At the r2SCAN+rVV10 level, AcTeF (P-6m2) shows an Ac–F nearest-neighbor distance of 2.56 Å and an Ac–Te nearest-neighbor distance of 3.46 Å.
According to r2SCAN+rVV10, C4H4BaO6 (P21/c) has a H–O nearest-neighbor distance of 0.98 Å, a H–C nearest-neighbor distance of 1.09 Å, a C–O nearest-neighbor distance of 1.25 Å and a Ba–O nearest-neighbor distance of 2.66 Å.
At the r2SCAN meta-GGA level, Ce2HfTaN5 (Cmc21) shows a Ta–N nearest-neighbor distance of 1.93 Å, a Hf–N nearest-neighbor distance of 2.13 Å and a Ce–N nearest-neighbor distance of 2.31 Å.
At the r2SCAN+rVV10 level, La<sub>6</sub>Sn<sub>2</sub>NF (Fm-3m) shows a La–N nearest-neighbor distance of 2.48 Å, a La–F nearest-neighbor distance of 2.60 Å and a La–Sn nearest-neighbor distance of 3.59 Å.
At the r2SCAN+rVV10 level, Pa<sub>2</sub>TeCl<sub>8</sub> (C2/m) shows a Pa–Cl nearest-neighbor distance of 2.48 Å and a Pa–Te nearest-neighbor distance of 2.92 Å.
At the r2SCAN+rVV10 level, BeB2H6 (Ibam) shows a B–H nearest-neighbor distance of 1.20 Å and a Be–H nearest-neighbor distance of 1.66 Å.
At the r2SCAN meta-GGA level, Hf3Zn2Al4 (C2/m) shows a Zn–Al nearest-neighbor distance of 2.48 Å and a Hf–Al nearest-neighbor distance of 2.93 Å.
At the r2SCAN meta-GGA level, MgRhPt<sub>3</sub> (Cmcm) shows a Mg–Pt nearest-neighbor distance of 2.70 Å and a Rh–Pt nearest-neighbor distance of 2.72 Å.
According to r2SCAN meta-GGA, YMg<sub>2</sub>Au<sub>8</sub> (C2/m) has a Mg–Au nearest-neighbor distance of 2.80 Å and an Y–Au nearest-neighbor distance of 2.96 Å.
According to r2SCAN meta-GGA, Ti<sub>2</sub>VRu (P4/mmm) has a Ti–Ru nearest-neighbor distance of 2.70 Å and a Ti–V nearest-neighbor distance of 2.70 Å.
According to r2SCAN+rVV10, Ba<sub>2</sub>SrInO (P4/mmm) has a Sr–O nearest-neighbor distance of 2.54 Å, a Ba–O nearest-neighbor distance of 2.77 Å and a Ba–In nearest-neighbor distance of 3.76 Å.
At the r2SCAN meta-GGA level, α-cristobalite GeO<sub>2</sub> (P4<sub>1</sub>2<sub>1</sub>2) shows a Ge–O nearest-neighbor distance of 1.74 Å.
According to r2SCAN meta-GGA, Y<sub>3</sub>As<sub>2</sub>P (P-3m1) has an Y–P nearest-neighbor distance of 2.86 Å and an Y–As nearest-neighbor distance of 2.90 Å.
According to r2SCAN+U, Rb<sub>2</sub>PuF<sub>5</sub> (Pnma) has a Pu–F nearest-neighbor distance of 2.29 Å and a Rb–F nearest-neighbor distance of 2.80 Å.
According to r2SCAN meta-GGA, La12Cu5Sn (Immm) has a nearest-neighbour Cu–Cu distance of 2.60 Å, a La–Cu nearest-neighbor distance of 2.97 Å and a La–Sn nearest-neighbor distance of 3.48 Å.
At the r2SCAN+U level, CsMn<sub>2</sub>F<sub>6</sub> (Imma) shows a Mn–F nearest-neighbor distance of 1.90 Å and a Cs–F nearest-neighbor distance of 3.09 Å.
At the r2SCAN meta-GGA level, Sc<sub>2</sub>Co<sub>3</sub>Ge<sub>4</sub> (Cmce) shows a Co–Ge nearest-neighbor distance of 2.34 Å and a Sc–Ge nearest-neighbor distance of 2.80 Å.
According to r2SCAN+rVV10, InSnTe<sub>2</sub> (R-3m) has an In–Te nearest-neighbor distance of 3.12 Å and a Sn–Te nearest-neighbor distance of 3.14 Å.
According to r2SCAN meta-GGA, Sc<sub>3</sub>PdGa<sub>2</sub>AlGe<sub>2</sub> (Amm2) has a Pd–Al nearest-neighbor distance of 2.55 Å, an Al–Ge nearest-neighbor distance of 2.58 Å, a Ga–Ge nearest-neighbor distance of 2.59 Å and a Sc–Pd nearest-neighbor distance of 2.77 Å.
At the r2SCAN meta-GGA level, CrRh<sub>3</sub>Zn<sub>2</sub> (Cmmm) shows a Cr–Rh nearest-neighbor distance of 2.57 Å and a Rh–Zn nearest-neighbor distance of 2.58 Å.
At the r2SCAN meta-GGA level, Ru4AgGa5 (P4/mmm) shows a Ru–Ga nearest-neighbor distance of 2.51 Å and an Ag–Ga nearest-neighbor distance of 2.80 Å.
At the r2SCAN meta-GGA level, Fe<sub>3</sub>B<sub>2</sub> (P4/mbm) shows a nearest-neighbour B–B distance of 1.80 Å and a Fe–B nearest-neighbor distance of 2.18 Å.
At the r2SCAN meta-GGA level, ZrCu4Ag (F-43m) shows a nearest-neighbour Cu–Cu distance of 2.44 Å, a Cu–Ag nearest-neighbor distance of 2.87 Å and a Zr–Cu nearest-neighbor distance of 2.88 Å.
According to r2SCAN meta-GGA, MgZrZn10 (Pmmm) has a nearest-neighbour Zn–Zn distance of 2.45 Å, a Mg–Zn nearest-neighbor distance of 2.92 Å and a Zr–Zn nearest-neighbor distance of 2.96 Å.